| crystal | space group | case | theory | remark | shortest distance from Ag to its first shell of neighbours [Å] | longest distance from Ag to its first shell of neighbours [Å] |
|---|---|---|---|---|---|---|
| Al₄AgMgBa₂ | C2/m | uniaxial [010] strain of +1.6%, laterally clamped | DFT-r2SCAN | doubtful: the k-mesh, or the interpolation on it, may be too coarse | 2.658 | 2.696 |